We ran HSE on ZrRhGa (space group P-6m2) and found that its ΔHf is -0.90 eV/atom.